Calculated properties

With r2SCAN, we obtain for the rubidium hafnium hydride Rb2HfH6 (#40) an elastic constant (C11) of 110 GPa, an elastic constant (C12) of 16.5 GPa, an elastic constant (C13) of 12.7 GPa, an elastic constant (C22) of 55.2 GPa, an elastic constant (C23) of 19.9 GPa and an elastic constant (C33) of 60.1 GPa.

Calculations on Ba4Ge2Bi5 (#10) with r2SCAN+rVV10 yield a nearest neighbours (Ge–Ge) of 2.51 Å, a nearest neighbours (Ge–Bi) of 2.86 Å, a nearest neighbours (Bi–Bi) of 3.15 Å, a nearest neighbours (Ba–Bi) of 3.54 Å and a nearest neighbours (Ba–Ge) of 3.55 Å.

Calculations on the SrB2S4(001) surface (#14) with r2SCAN yield a surface energy of 0.39 J/m2.

With PBEsol, we obtain for a Cu substitutional on Ti in MAX-phase Ti2GaC (1-in-16 replacement) a density of states within about 0.4 eV of the Fermi level of 0.510 states/eV per atom.

With HSE06+BSE, we obtain for zircon-type LuVO4 (I41/amd) (remark: doubtful) a binding energy of the lowest direct exciton of 1.060 eV and a refractive index at 589 nm with excitons of 2.173.

With r2SCAN, we obtain for the lead copper oxide PbCu2O2 (#15) an electrons per atom (filled shells, Pb 6s) of 1.7, a band centre from the valence band top (filled shells, Pb 6s) of -7.00 eV, an electrons per atom (filled shells, Pb 6p) of 1.2, a band centre from the valence band top (filled shells, Pb 6p) of -4.09 eV, an electrons per atom (filled shells, Cu 3d) of 9.6 and a band centre from the valence band top (filled shells, Cu 3d) of -1.71 eV.

Calculations on the Hf-Pt-Sn compound Hf6PtSn (#200) with r2SCAN (remark: metallic, and in good metals electrons carry most of the heat) yield a bulk over shear modulus of 2.33, a longitudinal sound speed of 3.80 km/s, a transverse sound speed of 1.98 km/s, a mean sound speed of 2.22 km/s, a Debye temperature of 242 K and a minimum lattice thermal conductivity of 0.58 W/(m K).

With r2SCAN+rVV10, we obtain for the (10-14) surface of MgCdO2 (R-3m) a surface semilocal electron affinity of 3.12 eV and a surface semilocal ionisation energy of 5.19 eV.

Calculations on the zinc manganese aluminum selenide ZnMnAl4Se8 (#5) with r2SCAN and HSE06 yield an electronic permittivity of 5.42, an ionic permittivity of 2.57, a refractive index of 2.33, a birefringence of 0.007, a reflectance below the gap of 0.159 and an electronic polarisability of 49.1 Å³ per formula unit.

Calculations on La4Sn (Imma) with r2SCAN yield a mean Bader charge (La) of 0.43 e and a mean Bader charge (Sn) of -1.73 e.

Calculations on Rh4CuGe2 (R-3m) with r2SCAN yield a states at the Fermi level of 0.45 per eV per atom.

Calculations on the (301) facet of titanium rhenium boride Ti2ReB2 (#127) with r2SCAN yield a surface energy of 3.64 J/m2.